Computed values

r2SCAN gives monoclinic Cu2B2S3Se [#7] a cell volume V (16 atoms) of 235.5 Å³.
r2SCAN+rVV10 predicts that cubic KAcTe2 [#227] has a unit cell volume of 2599 Å³ and a number of formula units Z of 16.
r2SCAN+U+rVV10 gives rhombohedral LiCd13Ti6Cl38 [#148] a volume of the conventional unit cell (hexagonal axes, 174 atoms) of 4190 Å³.
PBEsol predicts that rhombohedral YFeO3 [#167] has a cell volume V (hexagonal axes, Z = 6) of 312.3 Å³.
r2SCAN+U predicts that Ni3Mn(PO4)4 [Pm] has a unit-cell volume (24 atoms) of 253.9 Å³ and a volume per atom of 10.58 Å³.
PET-OMAD-S (machine-learned potential) predicts that orthorhombic WV2Si6 [#21] has a cell volume (18 atoms) of 229.5 Å³ and a volume per atom of 12.75 Å³.
MACE-MPA-0 (machine-learned potential) gives W2RuAl3 [P63/mmc] a unit cell volume of 174.3 Å³ and a number of atoms in the cell of 12.
mBEEF gives cubic Ti5Cu3 [#229] a volume of the unit cell (Z = 2) of 235.1 Å³.
LDA gives monoclinic BiSeBr [#11] a unit cell volume (6 atoms) of 177.8 Å³.
r2SCAN+rVV10 predicts that Co3In2P4 [Pmc21] has a unit-cell volume of 273.8 Å³ and a number of atoms in the cell of 18.
PBE gives tetragonal VTaO4 [#109] a cell volume of 269.7 Å³, a number of atoms in the cell of 24 and a volume per atom of 11.24 Å³.
PET-OMAD-S (machine-learned potential) predicts that cubic AuAl [#221] has a cell volume of 32.02 Å³ and a number of atoms in the cell of 2.
SevenNet-l3i5 (machine-learned potential) gives tetragonal Sn2HgSeTe2 [#139] a cell volume V (Z = 2) of 372.3 Å³ and a volume per atom of 31.03 Å³.
r2SCAN predicts that TaMo2 [P4/mmm] has a volume of the conventional unit cell (6 atoms) of 97.79 Å³.
PET-OMat-S (machine-learned potential) predicts that hexagonal Sr2Pt3Zn6 [#189] has a unit cell volume (11 atoms) of 224.5 Å³.
PBEsol gives Mo2Co3Pd3 [Pmmm] a conventional cell volume (8 atoms) of 103.6 Å³.